{"compound": "Tb3CeRb4S8", "space_group": "R-3m, #166", "method": "r²SCAN+rVV10", "hull distance [meV per atom]": 4, "mass per unit volume [g cm⁻³]": 4.55, "total magnetization excluding the 4f moments of terbium [μB per formula unit]": 1}
{"compound": "C17H22O5S", "space_group": "P1, #1", "method": "r²SCAN+rVV10", "hull distance [meV per atom]": 178, "cohesive energy of the solid [eV atom⁻¹]": 4.70, "mass per unit volume [g cm⁻³]": 1.44}
{"compound": "RhYLa2O6", "space_group": "Pc, #7", "method": "r²SCAN", "E_f [eV atom⁻¹]": -3.05}
{"compound": "BaGeS2", "space_group": "P2_1/c, #14", "system": "at 600 K", "method": "r²SCAN+rVV10", "median mean free path Λ of thermal energy carriers [nm]": 2.5, "v_median of heat-carrying phonons [km/s]": 1.5, "κ-weighted median phonon relaxation time [ps]": 1.7}
{"compound": "AuRuSc2", "space_group": "P4/mmm, #123", "method": "r²SCAN", "electric field gradient Vzz at Sc [×10²¹ V/m²]": 0.48, "Sc quadrupolar asymmetry parameter ηQ": 0.00, "Sc quadrupolar coupling constant CQ (absolute value) [MHz]": 2.53, "highest ν_NQR(Sc) [MHz]": 0.542, "electric field gradient Vzz at Ru [×10²¹ V/m²]": 7.77, "Ru quadrupolar asymmetry parameter ηQ": 0.00}
{"compound": "C7H4O2ClF", "space_group": "P-1, #2", "method": "r²SCAN+rVV10", "conduction-band density-of-states effective mass [m_0]": 4.9, "conduction-band effective DOS at room temperature [cm^-3]": 2.7e+20, "splitting between the lowest and second-lowest conduction bands [eV]": 0.25, "hole effective mass mp* [m_0]": 6.8, "density of states effective mass of holes [m_0]": 9.1, "effective density of states in the valence band at room temperature [cm^-3]": 6.9e+20}
{"compound": "CuIn3Sb2Te2", "space_group": "P-4m2", "system": "holes", "method": "r²SCAN+SOC", "remark": "The undoped crystal's own electrons and holes change the coefficient by 10 μV/K or more up to 10¹⁹ per cm³ at 300 K, up to 10¹⁹ at 600 K and up to 10²⁰ at 900 K, and the second set's often at heavier doping and lower temperature too. Those values, of which some even have their sign reversed, hang on the gap, and on giving electrons and holes the same relaxation time. r2SCAN usually makes a gap too narrow", "S (300 K, doping 1e+19 cm⁻³) [μV K⁻¹]": 207, "S (300 K, doping 1e+20 cm⁻³) [μV K⁻¹]": 89, "S (300 K, doping 1e+21 cm⁻³) [μV K⁻¹]": 19}
{"compound": "Li2SiOS2", "space_group": "Cmc2_1, #36", "method": "r²SCAN", "conduction-band density-of-states effective mass [m_0]": 0.97, "conduction-band effective DOS at room temperature [cm^-3]": 2.4e+19, "splitting between the lowest and second-lowest conduction bands [eV]": 1.35, "hole effective mass mp* [m_0]": 1.4, "density of states effective mass of holes [m_0]": 1.8, "effective density of states in the valence band at room temperature [cm^-3]": 6.2e+19}
{"compound": "HfSc2N", "space_group": "Immm, #71", "system": "+2.4% biaxial strain in the (001) plane, other dimensions held", "method": "PET-OMat-S (machine-learned potential)", "lowest optical phonon frequency at Γ (imaginary shown as negative) [cm-1]": 139.9}
{"compound": "1L-antimonene supported on CoSi2(111)", "method": "r²SCAN+rVV10", "work of adhesion W_adh for rigid separation [J/m²]": 0.428, "vertical distance between the monolayer and the surface [Å]": 2.852, "work function Φ of the contact [eV]": 5.022, "VL shift on addition of the two-dimensional layer [eV]": -0.489}
{"compound": "PtMoNb6", "space_group": "I4/mmm, #139", "method": "r²SCAN", "electric field gradient Vzz at Mo [×10²¹ V/m²]": -15.8, "Mo quadrupolar asymmetry parameter ηQ": 0.00, "Mo quadrupolar coupling constant CQ (absolute value) [MHz]": 8.42, "highest ν_NQR(Mo) [MHz]": 2.52}
{"compound": "InCu2La3", "space_group": "P4/mmm, #123", "method": "r²SCAN", "In quadrupolar coupling constant CQ (absolute value) [MHz]": 191, "highest ν_NQR(In) [MHz]": 31.9}
{"compound": "In3RhLa3Si2", "space_group": "P-62m, #189", "method": "r²SCAN", "⟨V_Bader⟩(La) [Å3]": 23.1, "⟨V_Bader⟩(Rh) [Å3]": 23.4, "⟨V_Bader⟩(In) [Å3]": 23.2, "⟨V_Bader⟩(Si) [Å3]": 27.6}
{"compound": "CaBa3Ge2O8", "space_group": "P-3m1, #164", "method": "r²SCAN", "bulk modulus divided by modulus of rigidity": 1.78, "longitudinal sound velocity [km/s]": 5.23, "transverse sound velocity [km/s]": 2.96, "Debye-averaged speed of sound [km/s]": 3.29, "Debye temp. [K]": 388, "minimum lattice contribution to the thermal conductivity [W/m·K]": 0.97}
{"compound": "Ga2SrSi2O8 feldspar", "system": "Cr_Ga, site 8f at 0.13 0.07 0.88, in the growth that favours it most", "method": "r²SCAN with HSE06 band edges", "defect formation energy at the valence band maximum (q = +3) [eV]": -3.06, "defect formation energy at the valence band maximum (q = +2) [eV]": -2.84, "defect formation energy at the valence band maximum (q = +1) [eV]": -1.72, "defect formation energy at the valence band maximum (q = 0) [eV]": 1.54, "defect formation energy at the valence band maximum (q = -1) [eV]": 6.18, "defect formation energy at the valence band maximum (q = -2) [eV]": 11.77}
{"compound": "Li2PaSnCl8", "space_group": "P-1", "method": "r²SCAN+rVV10 shifted to the HSE06 gap", "long-wavelength limit of the optical refractive index n∞": 1.77, "electronic contribution to the dielectric constant": 3.13, "refractive index at 589 nm": 1.80, "long-wavelength Δn": 0.085, "birefringence at 589 nm": 0.094, "Abbe's number": 35}
{"compound": "Sr2ScRh4Sn3", "space_group": "P-4m2", "method": "r²SCAN", "Sc 3d orbital occupancy per atom": 1.7, "barycentre of the filled part of the Sc 3d band referenced to the Fermi energy [eV]": -2.20, "Rh 4d orbital occupancy per atom": 8.6, "barycentre of the filled part of the Rh 4d band referenced to the Fermi energy [eV]": -2.35, "Sn 5s orbital occupancy per atom": 1.5, "barycentre of the filled part of the Sn 5s band referenced to the Fermi energy [eV]": -7.91}
{"compound": "Ca3SiN3F", "space_group": "C2/c, #15", "system": "hole transport", "method": "HSE06+SOC", "peak relaxation-time-normalized power factor at 600 K [×10¹⁰ W/(m K² s)]": 11, "peak relaxation-time-normalized power factor at 900 K [×10¹⁰ W/(m K² s)]": 13}
{"compound": "InY3S6", "space_group": "Cmc2_1, #36", "method": "r²SCAN", "bulk elastic modulus [GPa]": 67}
{"compound": "rock-salt BaTe", "space_group": "Fm-3m", "system": "+1.5% biaxial strain in the (110) plane", "method": "rev-vdW-DF2", "lowest optical phonon frequency at Γ (imaginary shown as negative) [cm-1]": 84.26}
{"compound": "P42/mbc SeO2(100) on Pnma SrCaSn(001)", "method": "r²SCAN+rVV10 with HSE06 band edges", "band offset VBM(SeO2) − VBM(SrCaSn) [eV]": -2.81, "band offset CBM(SeO2) − CBM(SrCaSn) [eV]": 1.59}
{"compound": "SrGeH6", "space_group": "R-3m, #166", "method": "SCAN", "volume per atom [Å³ per atom]": 10.1}
{"compound": "InPd2W", "space_group": "P4/mmm, #123", "method": "GGA-PBEsol", "mass per unit volume [g cm⁻³]": 13.34, "average nearest-neighbor distance ⟨dNN⟩ [Å]": 2.772, "lattice constant a [Å]": 2.848, "unit-cell parameter c [Å]": 7.852, "⟨dNN⟩ (Pd site, 12-fold coordination) [Å]": 2.825}
{"compound": "Ag2Pt3", "space_group": "R-3m, #166", "method": "r²SCAN+rVV10, from the Fermi surface", "average unscreened plasma frequency [eV]": 6.90}